formula	system	functional	remark	result
a-O-Zn-Sn (20 at.% Zn and 20 at.% Sn, balance O)	point defect Bᵢ	HSE06	this method failed its lab check; a learned potential made the glass; only 2 of 6 sites gave a value	σ of ε(+3/+2) − E_VBM over sites 0.36 eV; σ of ε(+2/+1) − E_VBM over sites 0.21 eV
a-Al-O-N (42.9 at.% O and 14.3 at.% N, balance Al)	point defect Oᵢ	HSE06	this method failed its lab check in oxides; a learned potential made the glass; the carrier often lies away from the defect	σ of ε(-1/-2) − E_VBM over sites 0.19 eV; σ of ε(+1/-2) − E_VBM over sites 0.31 eV
a-Si-N-O (40 at.% N and 20 at.% O, balance Si)	point defect Ti_Si	HSE06	this method failed its lab check in oxides; a learned potential made the glass	σ of ε(0/-1) − E_VBM over sites 0.52 eV; σ of ε(-1/-2) − E_VBM over sites 0.82 eV
amorphous Si4O5N2	W on Si's site	HSE06	this method failed its lab check in oxides; a learned potential made the glass; HSE06 spreads holes too much in silica	σ of ε(+2/+1) − E_VBM over sites 0.58 eV; σ of ε(+1/0) − E_VBM over sites 0.50 eV; σ of ε(0/-1) − E_VBM over sites 0.60 eV
a-O-Hf-Si-N (18.2 at.% Hf, 18.2 at.% Si and 18.2 at.% N, balance O)	point defect P_Si	HSE06	this method failed its lab check in oxides; a learned potential made the glass	σ of ε(+1/-1) − E_VBM over sites 0.15 eV